First-principles data

Task: estimate the r²SCAN result for Sr3AgPtO6 in #167.
Answer: phonon entropy Sph(50 K) 30 J/(mol K), phonon entropy Sph(100 K) 90 J/(mol K), phonon entropy Sph(200 K) 202 J/(mol K), phonon entropy Sph(298 K) 289 J/(mol K), phonon entropy Sph(600 K) 464 J/(mol K) and phonon entropy Sph(1000 K) 601 J/(mol K)